r2SCAN with HSE06 band edges predicts that a substitutional phosphorus impurity at the sulfur site in KNbS2 (potassium niobium sulfide) (space group No. 194) (at the defect's most favorable μ limit) has a formation energy at the VBM for charge state 0 of 1.86 eV and a formation energy at the VBM for charge state -1 of 1.92 eV. r2SCAN+rVV10 gives ordered Mg0.5Zn0.5Se (space group No. 122) a specific isochoric heat capacity cv at T = 298 K of 0.375 kJ/(kg K). r2SCAN predicts that TbMoO4Br (space group No. 2) has a bulk modulus B of 55.5 GPa. G0W0 from r2SCAN predicts that intermetallic Ta3Sn (space group No. 223) has a G0W0 electron lifetime at 2 eV of 8.5 fs, an inelastic mean free path (IMFP) of 2 eV electrons from G₀W₀ of 5.3 nm, an inelastic mean free path (IMFP) of 5 eV electrons from G₀W₀ of 0.55 nm, a hot-hole lifetime at 2 eV (G0W0) of 4.2 fs and a hot-hole inelastic mean free path λh at 2 eV from one-shot GW of 1.3 nm. r2SCAN + spin-orbit coupling gives p-type carriers in CaC2 (calcium carbide) (space group No. 139) a highest power factor normalised by the relaxation time at room temperature of 9.0 ×10¹⁰ W/(m K² s), a highest power factor normalised by the relaxation time at 600 K of 23 ×10¹⁰ W/(m K² s) and a highest power factor normalised by the relaxation time at 900 K of 39 ×10¹⁰ W/(m K² s). r2SCAN gives Ag2ZnSiSe4 (space group I-4) a highest linear electro-optical (Pockels) coefficient of 3.77 pm/V, a maximum electro-optic figure of merit n³r of 70.6 pm/V and a maximum n³r/ε with ε along the applied field of 7.17 pm/V. r2SCAN with HSE06 band edges predicts that Ga on Ge's site in Ca2Ge (space group Fm-3m) has a transition level ε(0/+1) measured from the VBM of 0.53 eV, a transition level ε(0/+1) measured down from the CBM of 0.50 eV, a transition level ε(-1/0) measured from the VBM of 0.93 eV and a transition level ε(-1/0) measured down from the CBM of 0.10 eV. r2SCAN+rVV10 gives CsCaYBr6 (cesium calcium yttrium bromide) (space group No. 163) a convex hull distance ΔE_hull of 29 meV/atom, a cohesive energy of 3.98 eV per atom and a mass per unit volume of 3.39 g/cm^3. HSE06 + spin-orbit coupling gives electrons as charge carriers in Tl2Hg2PdCl8 (thallium mercury palladium chloride) (space group No. 12) a highest power factor normalised by the relaxation time at room temperature of 15 ×10¹⁰ W/(m K² s), a highest power factor normalised by the relaxation time at 600 K of 19 ×10¹⁰ W/(m K² s) and a highest power factor normalised by the relaxation time at 900 K of 21 ×10¹⁰ W/(m K² s). HSE06 + spin-orbit coupling gives Cd5TeSe4 (space group P3m1) an intrinsic conductivity normalised by the relaxation time τ at room temperature of 1.1e-05 ×10¹⁸ per Ω m s, an intrinsic conductivity normalised by the relaxation time τ at 600 K of 0.0069 ×10¹⁸ per Ω m s and an intrinsic conductivity normalised by the relaxation time τ at 900 K of 0.073 ×10¹⁸ per Ω m s. r2SCAN+D3(BJ) predicts that a sheet of Hf3S2SeTe3 (space group Cm) (1 layer) has a ΔEf of -1.3 eV per atom. r2SCAN gives Zr5CuSn3 (space group P63/mcm) an average interband dielectric loss factor ε″ over the 800–2500 nm band of 26. SevenNet-0 (machine-learned potential) gives PdAg2Sn4 (space group R-3m) a volume per atom of 24 Å³/atom. r2SCAN+rVV10 with HSE06 band edges gives Li on Hg's site in MgHgSe2 (space group P-4m2) (in the growth that favours it most) a formation energy at the VBM for charge state +1 of 0.69 eV and a formation energy at the VBM for charge state -1 of 1.13 eV. r2SCAN gives intermetallic Hf2CuAg (space group No. 99) a B0 of 131 GPa. r2SCAN gives Sc9S2 (space group Cmc21) an average QTAIM charge of Sc of 0.43 e and an average QTAIM charge of S of -1.75 e.